Computed values

Task: estimate the PBE result for Ti₉N (C2/m).
Answer: total spin moment 0.00 μB per formula unit

Task: estimate the r2SCAN+D3 result for Mg(OH)₂ (Pmn2₁).
Answer: total spin moment 0.00 μB/formula unit

Q: What does PBEsol give for CoNi₅ (P2/m) (remark: another spin order may be lower)?
A: The total magnetic moment per formula unit is 4.98 μB.

Q: What does r2SCAN give for LaFeRuP₂ (I-4m2)?
A: The magnetic moment is 0.00 μB/formula unit.